First-principles data

CoAgCu₂ (P2/m); DFT (PBEsol); volume of the conventional unit cell 50.33 Å³; number of atoms in the cell 4; volume per atom 12.58 Å³